DFT results

Q: What does r²SCAN+rVV10 give for Nb4KrF22 (P1)?
A: The formation enthalpy is -3.0 eV atom⁻¹.

Task: estimate the r2SCAN result for a (110)-oriented monoclinic potassium yttrium tungstate surface (top layer O, then 2 O).
Answer: change in distance of the outermost O atoms from the slab midplane on relaxation 0.01 Å

Task: estimate the r²SCAN+rVV10 result for SnZrBi2S6 (P2_1/m).
Answer: formation enthalpy -0.8 eV atom⁻¹

Task: estimate the r²SCAN+U+rVV10 result for chromium triiodide (R-3).
Answer: energy per unit area required to peel a layer from the bulk 13.9 meV/Å², exfoliation energy 72 meV/atom, monolayer IP 6.12 eV and electron affinity EEA of the free-standing monolayer 4.74 eV

Task: estimate the LDA result for As substituting for Pd in L12 TiPd3 (Pm-3m) (1 in 24).
Answer: near-Fermi-level density of states (DOS, window half-width ≈ 0.4 eV) 0.944 states/eV per atom

Task: estimate the HSE06 result for AlPt5P (P4/mmm).
Answer: calculated electronic band gap Eg with SOC included 0.00 eV

Q: What does HSE06 + SOC give for CdSiAsP (I2_12_12_1)?
A: The conductivity-to-relaxation-time ratio (undoped, a direction, 900 K) is 6.1e-05 ×10¹⁸ per Ω m s, the intrinsic σ/τ along b at 900 K is 6.2e-05 ×10¹⁸ per Ω m s and the intrinsic c-axis conductivity normalised by the relaxation time τ at 900 K is 5.4e-05 ×10¹⁸ per Ω m s.

Task: estimate the r2SCAN result for Zn7Co5La (Imm2).
Answer: DOS at EF 0.49 per eV per atom